| compound | symmetry | system | theory | remark | average electronic part of the relative permittivity | directionally averaged long-wavelength refractive index |
|---|---|---|---|---|---|---|
| Bi4O7 (bismuth oxide) | P-1, No. 2 | -2% isotropic strain within the (001) plane | DFT-PBEsol | doubtful | 7.177 | 2.679 |
| RbTaSI4 | C2, No. 5 | - | DFT-r2SCAN | - | 4.802 | 2.191 |